Computed values

formula  symmetry  case  method  remark  result  expt.
CuAl2Se4  I-42m, no. 121  -  DFT (r2SCAN)  -  maximum ρλ over the transport axes 60.5 ×10⁻¹⁶ Ω m²  -
Bi4O5S  Cc, no. 9  -  r2SCAN+rVV10  -  enthalpy of formation -1.21 eV per atom  -
niobium diantimonide  C2/m, no. 12  negative charge carriers (e⁻)  HSE06 with spin–orbit coupling  -  peak thermoelectric power factor per relaxation time at 300 K 10 ×10¹⁰ W/(m K² s); peak thermoelectric power factor per relaxation time at 600 K 24 ×10¹⁰ W/(m K² s); peak thermoelectric power factor per relaxation time at 900 K 30 ×10¹⁰ W/(m K² s)  -
RbCu2MoBr8  P-1, no. 2  -  r2SCAN+U+rVV10  -  average Rb Bader charge 0.88 e; average Cu Bader charge 0.83 e; average Mo Bader charge 1.53 e; average Br Bader charge -0.51 e  -
MgBeSi2P4  I-4  -  DFT (r2SCAN)  -  ordinary refractive index 2.870; refractive index n_c (E ∥ c) 2.919  -
RbCl (100)/GdNbO4 (110)  -  -  r2SCAN+rVV10  -  work per unit area to separate the interface into two free surfaces 0.624 J m-2; minimum distance across the interface d_min 2.77 Å; interface dipole barrier -0.0261 eV  -
MoMnSe4  C2/m, no. 12  -  rev-vdW-DF2  -  magnetic moment 0.31 μ_B/atom  -
dicesium tetrabromocuprate  P4/mmm, no. 123  -  hybrid DFT (HSE06)  -  calculated direct band gap 2.32 eV  -
ordered CdSe0.5S0.5(001)  I-42d, no. 122  -  DFT (r2SCAN)  -  surface energy γ 0.54 J m-2  -
ScZrRuFe  F-43m, no. 216  -  hybrid DFT (HSE06)  doubtful  D(E) averaged from about 0.4 eV below to about 0.4 eV above E_F 0.417 states/eV per atom  -
SnGeSeTe  R3m, no. 160  +3% strain along [0001], no Poisson relaxation  r2SCAN+rVV10  -  calculated bandgap energy 0.22 eV  -
YCu4Ag  F-43m  -  DFT (LDA)  -  average volume per atom 13.8 A^3/atom  -
Ba5Ru2O9(O2)  C2/c, no. 15  -  DFT (r2SCAN)  -  r.m.s. amplitude of vibration of barium parallel to the a axis at 298 K 0.095 Å; r.m.s. amplitude of vibration of barium parallel to the b axis at 298 K 0.097 Å; u_rms,∥c(Ba, 298 K) 0.087 Å; r.m.s. amplitude of vibration of ruthenium parallel to the a axis at 298 K 0.068 Å; r.m.s. amplitude of vibration of ruthenium parallel to the b axis at 298 K 0.069 Å; u_rms,∥c(Ru, 298 K) 0.067 Å  -
Hf3Al3N  Fd-3m  -  DFT (r2SCAN)  -  EFG tensor eigenvalue V_zz for Hf -22.2 ×10²¹ V/m²; quadrupole asymmetry parameter for hafnium 0.08; magnitude of e²qQ/h at the Hf site 1809 MHz; highest zero-field quadrupole resonance frequency of the Hf nuclei 387 MHz; EFG tensor eigenvalue V_zz for N -0.35 ×10²¹ V/m²; quadrupole asymmetry parameter for nitrogen 0.00  -
SnSi5Ge6  C222, no. 21  -  DFT (r2SCAN)  -  average volume per atom 22.4 A^3/atom  -
NbFe4Ru  F-43m  (111) surface, ending in 3 Fe over Ru  DFT (r2SCAN)  -  work function 4.48 eV  -
RbTmO2  R-3m, no. 166  at a temperature of 300 K  DFT (r2SCAN)  -  frequency at 50% cumulative lattice thermal conductivity for 100 nm grains 95 cm^-1; frequency at 90% cumulative lattice thermal conductivity for 100 nm grains 172 cm^-1  -
a-Al–Si–O (25 at.% Al, 12.5 at.% Si and 62.5 at.% O)  -  Hf_Al, site-averaged, E_F at VBM, referenced to hcp Hf and fcc Al  DFT (r2SCAN)  the same calculation in HSE06 failed its lab check; a learned potential made the glass  defect formation energy (q = +1) -2.38 eV; defect formation energy (q = 0) 1.44 eV; defect formation energy (q = -1) 5.11 eV  -
PbPtF6  R-3m, no. 166  p-type carriers  r2SCAN with spin–orbit coupling  -  Seebeck coefficient α for a doping density of 1e+18/cm³ at 600 K 798 μV K⁻¹; Seebeck coefficient α for a doping density of 1e+19/cm³ at 600 K 600 μV K⁻¹; Seebeck coefficient α for a doping density of 1e+20/cm³ at 600 K 401 μV K⁻¹; Seebeck coefficient α for a doping density of 1e+21/cm³ at 600 K 201 μV K⁻¹  -
LaMgAgAl  F-43m, no. 216  -  DFT (r2SCAN)  -  compression modulus 58 GPa  -
CsCaTiBr6  C2, no. 5  -  r2SCAN+U+rVV10  -  Curie–Weiss θ 0.94 K  -
SmAg(C2O4)(SO4)·2H2O  P21/c, no. 14  -  r2SCAN+rVV10 shifted to the HSE06 gap  4f levels left out  direct-transition absorption onset at α = 1 × 10⁴ cm⁻¹ 4.31 eV; calculated E_onset − E_g 0.00 eV; direct-transition absorption onset at α = 10 × 10⁴ cm⁻¹ 5.52 eV; direct absorption coefficient at 589 nm 0.00 per μm; photovoltaic efficiency limit of a 0.5 μm film from direct optical transitions 0.0 %  -
RhInGa (Ga fraction 0.5)  Pm-3m, no. 221  chemically disordered alloy  DFT (r2SCAN)  The cell didn't keep the structure that is given, since it was strained by 4%, so its values are those of a distorted form  ⟨Rh–In⟩ bond length 2.74 Å; ⟨Rh–Ga⟩ bond length 2.65 Å  -
Li4MnSn2Se7  Cc, no. 9  -  r2SCAN+rVV10  -  distance to the convex hull 0.0 meV/atom; cohesion energy 3.51 eV per atom; theoretical density 4.12 g/cm³; ΔE_f with SOC -0.948 eV per atom  density 4.132 g/cm³ (monoclinic, single crystal, 100 K, calculated from X-ray cell)
Nb6WMn  I4/mmm, no. 139  -  DFT (r2SCAN)  -  shortest Nb–Mn bond length 2.79 Å; shortest Nb–W bond length 2.79 Å; nearest-neighbour spacing d(Nb–Nb) 2.82 Å  -
ZnBe3O4  I-42m, no. 121  p-type carriers  r2SCAN with spin–orbit coupling  -  Seebeck coefficient α for a doping density of 1e+18/cm³ at 300 K 676 μV K⁻¹; Seebeck coefficient α for a doping density of 1e+19/cm³ at 300 K 478 μV K⁻¹; Seebeck coefficient α for a doping density of 1e+20/cm³ at 300 K 284 μV K⁻¹; Seebeck coefficient α for a doping density of 1e+21/cm³ at 300 K 124 μV K⁻¹  -
BeCdGe2As4(100)  Pc, no. 7  -  DFT (r2SCAN)  -  surface energy γ 0.57 J m-2  -
CaY2InO  P4/mmm, no. 123  -  OFR2  -  calculated bandgap energy 0.00 eV  -
MnAu5Zn2  Pbam  neutral Mn vacancy, 32-atom cell  PBEsol+DMFT  -  largest long-lived d-shell local moment in the paramagnetic state 3.766 μ_B; maximum instantaneous local moment of a d shell 3.863 μ_B  -
BaBi2Al2O7  R32, no. 155  -3% strain along [0001], no Poisson relaxation  SevenNet-0 (machine-learned potential)  -  strain energy E_s 4.013 meV/atom; uniaxial normal stress (compression negative) -2.336 GPa  -
La5Al2As  I4/mcm  -  DFT (r2SCAN)  -  ħω_p 2.03 eV; rms electron group velocity at E_F 2.26 ×10⁵ m/s; λ × ρ_0 29.6 ×10⁻¹⁶ Ω m²; min. plasma freq. 1.64 eV; largest principal plasma frequency 2.64 eV; ρλ along the most favorable axis 19.0 ×10⁻¹⁶ Ω m²  -
Be on an AlP (110) substrate  -  -  DFT (r2SCAN)  -  specific interfacial energy 1.85 J m-2  -